Within r2SCAN, Y2Ge in Cmcm is found to have an EFG tensor eigenvalue Vzz for Ge of -8.44 ×10²¹ V/m², an EFG asymmetry parameter η at the Ge site of 0.35, an absolute value of eQV_zz/h at the germanium nucleus of 40.0 MHz and a highest-frequency Ge NQR line of 6.60 MHz.

barium ruthenium niobium oxide (Ba2RuNbO6) in Pm-3m, #221 (double counting: fixed, bands: pbesol, kelvin: 600) was studied in PBEsol+DMFT at 600 K with a fixed double counting, where its percentage of magnetic-ion-derived states at the poorer edge of the DMFT gap Eg, reported as 0 if Eg is zero or set by a wide band equals 0.00 %.

intermetallic SrPd2Al3 in P6/mmm, #191 was studied in HSE06, where its DOS within ~0.2 eV of EF equals 0.498 states/eV per atom, its Hill-averaged shear modulus GH equals 45.68 GPa, its modulus of elasticity (Hill average) equals 117.7 GPa, its stiffness matrix element C11 equals 140.0 GPa, its stiffness matrix element C12 equals 47.04 GPa and its stiffness matrix element C13 equals 76.15 GPa.

potassium yttrium thorium sulfide (K4Y3ThS8) in R-3m, #166 was studied in r2SCAN+rVV10, where its partial DOS of Y 4d states at EF per eV and Y atom equals 0.75, its partial DOS of Th 6d states at EF per eV and Th atom equals 1.13, its partial DOS of Th 5f states at EF per eV and Th atom equals 0.19 and its partial DOS of S 3p states at EF per eV and S atom equals 0.057.

strontium calcium bromide (SrCaBr2) in R-3m, #166 was studied in MACE-MPA-0 (machine-learned potential), where its mean atomic volume equals 38.5 A^3/atom.

Within r2SCAN, Al3B3As4Sb2 in P3m1, #156 is found to have a K0 of 84 GPa.

silver cadmium silicide (Ag5CdSi) in P4/mmm, #123 was studied in r2SCAN, where its heat of formation equals 0.09 eV atom⁻¹.

Within r2SCAN+rVV10, lithium tantalum selenide (Li3TaSe4) in I-42m, #121 is found to have a heat of formation of -1.14 eV atom⁻¹.

Within r2SCAN+rVV10, glassy 81SnO2·16.4GeO2·2.6Ga2O3 (remark: a learned potential made the glass) is found to have an electronic dielectric constant of 4.14 and a static dielectric constant of 14.3.

Within PBEsol, cobalt platinum nickel silicide (CoPtNi2Si4) in I4mm, #107 (+2.4% biaxial strain parallel to (001)) is found to have a mean atomic volume of 12.1 A^3/atom.

Y8RhZn2 in C2/m was studied in r2SCAN, where its density of states at the Fermi energy equals 0.60 per eV per atom.

intermetallic ZrTiNi in P4/nmm, #129 was studied in r2SCAN, where its abs. cross section per particle volume (small sphere in water, 400–700 nm) equals 11 μm²/μm³ and its abs. cross section per particle volume (small sphere in water, 700–1350 nm) equals 3.7 μm²/μm³.

intermetallic SrCa2Ga2 in P4/mbm, #127 was studied in r2SCAN, where its shortest Ga–Ga bond length equals 2.61 Å, its nearest-neighbour Ca–Ga distance equals 3.24 Å and its nearest-neighbour Sr–Ga distance equals 3.38 Å.

Within r2SCAN with HSE06 band edges, W(Sn) in copper tin tungsten selenide (Cu6SnWSe8) in F-43m, #216 (remark: further charges may be stable) is found to have a number of unpaired electrons in the +2 charge state of 0.00, a number of unpaired electrons in the +1 charge state of 1 and a number of unpaired electrons in the 0 charge state of 2.

Within r2SCAN, lanthanum magnesium palladium germanide (La2MgPd3Ge4) in P-4m2, #115 is found to have an optical dielectric constant (real part, 633 nm) of -0.25 and an imaginary dielectric function ε2(633 nm) of 14.

TlAgMn2Br6 in C2/c was studied in r2SCAN+U+rVV10, where its DOS-weighted average of E − E_VBM over occupied Mn 3d states equals -3.54 eV, its per-atom electron population of the occupied Br(4p) states equals 5.5 and its DOS-weighted average of E − E_VBM over occupied Br 4p states equals -2.25 eV.

Within r2SCAN, melilite-type Er2Be2GeO7 (at 300 kelvin) is found to have a κ_lat of 4.5 W/(m·K), an isotopically pure lattice thermal conductivity of 4.5 W/(m·K), a lattice thermal conductivity of a polycrystal with 100 nm grains of 2.7 W/(m·K), a thermal diffusivity of the lattice of 1.7 mm²/s, a volumetric heat capacity at constant volume of 2.65 MJ/(m³ K) and a heat-capacity-weighted anharmonic linewidth-to-frequency ratio in percent of 2.5.

Within r2SCAN with HSE06 band edges, S(O) in scandium oxide (ScO2) in C2/m, #12 (Wyckoff position 4i (0.4, 0, 0.55), chemical potentials set by the decomposition products) is found to have a formation energy with the Fermi level at midgap of 9.06 eV.

Within r2SCAN, Ca2IrCuAl in Imm2 is found to have a per-atom electron population of the occupied Ir(5d) states of 8.5, a band center ε_5d − EF of occupied Ir states of -2.42 eV, a per-atom electron population of the occupied Cu(3d) states of 9.8, a band center ε_3d − EF of occupied Cu states of -3.22 eV, a per-atom electron population of the occupied Al(3p) states of 2.7 and a band center ε_3p − EF of occupied Al states of -2.75 eV.

Within HSE06, the (100) surface of intermetallic TaPd in P4/nmm, #129 (t_film = 4.9 Å) is found to have a computed energy gap of 0.00 eV.

S vacancy in AgGaSiS4 in I-4 (in the growth that favours it most) was studied in r2SCAN with HSE06 band edges, where its defect formation energy at the valence band maximum (q = +2) equals -0.17 eV, its defect formation energy at the valence band maximum (q = 0) equals 1.58 eV, its defect formation energy at the valence band maximum (q = -1) equals 3.78 eV and its defect formation energy at the valence band maximum (q = -2) equals 6.63 eV.

Within r2SCAN+U, silver bismuth cobalt fluoride (AgBiCoF6) in P-31c, #163 is found to have an EFG tensor eigenvalue Vzz for Co of 9.93 ×10²¹ V/m², an EFG asymmetry parameter η at the Co site of 0.00, an absolute value of eQV_zz/h at the cobalt nucleus of 101 MHz, a highest-frequency Co NQR line of 21.6 MHz, an EFG tensor eigenvalue Vzz for F of -5.98 ×10²¹ V/m² and an EFG asymmetry parameter η at the F site of 0.38.

Within r2SCAN, intermetallic BaMgZn2 in Pnma, #62 is found to have an EFG tensor eigenvalue Vzz for Ba of 4.21 ×10²¹ V/m², an EFG asymmetry parameter η at the Ba site of 0.89, an absolute value of eQV_zz/h at the barium nucleus of 24.0 MHz, a highest-frequency Ba NQR line of 13.5 MHz, an EFG tensor eigenvalue Vzz for Mg of 1.23 ×10²¹ V/m² and an EFG asymmetry parameter η at the Mg site of 0.49.

Within r2SCAN, LaPdF6 in P-1 is found to have an E_above_hull of 75 meV atom⁻¹, a cohesive energy of 4.58 eV atom⁻¹ and a ρ_calc of 5.50 g cm⁻³.